KZnGa3P4 (space group P3m1)
functional: Boltzmann equation in the hybrid HSE06
remark: k-mesh untested
κ_L anisotropy (max/min) at room temperature from the HSE06 phonon BTE: 6.80
phonon thermal conductivity κ_ph in the direction where it is lowest, from the Boltzmann equation with HSE06 at room temperature: 1.43 W/(m·K)
HSE06 lattice thermal conductivity κ_lat at room temperature, averaged over x, y and z: 7 W/(m·K)

FeO8SbSn2 (space group P2, no. 3)
functional: Boltzmann equation in the hybrid HSE06
remark: without scattering by spins
κ_L anisotropy (max/min) at room temperature from the HSE06 phonon BTE: 1.27
phonon thermal conductivity κ_ph in the direction where it is lowest, from the Boltzmann equation with HSE06 at room temperature: 15.86 W/(m·K)
HSE06 lattice thermal conductivity κ_lat at room temperature, averaged over x, y and z: 18.4 W/(m·K)